First-principles data

According to r²SCAN+rVV10, the GeSb2Te4(0001)/Y3TaO7(110) interface has a separation work of 0.397 J/m2, a closest atomic contact across the interface of 2.79 angstrom and an interfacial dipole shift of -0.244 eV.

At the r²SCAN level, LaBiGeO6 (P312) shows a mean atomic volume of 13.9 Å³/atom.